Computed values

compound	space group	theory	result
NaLiMoBr6	P-31c, no. 163	r2SCAN+U+rVV10	unit cell volume 489.6 Å³; number of formula units Z 2; volume per atom 27.20 Å³
LiScNb2Fe4P4	Pmma, no. 51	DFT-r2SCAN	unit-cell volume 329.5 Å³; number of formula units Z 2
Ca6Sn2NH	Fm-3m, no. 225	DFT-r2SCAN	unit cell volume 945.6 Å³; number of formula units Z 4
Ca3Au2Sn	P4/mmm, no. 123	DFT-r2SCAN	unit cell volume 149.6 Å³; number of formula units Z 1